Zr4Cu2In5 [P2/m] by r²SCAN -> DOS at the Fermi level 0.68 per eV per atom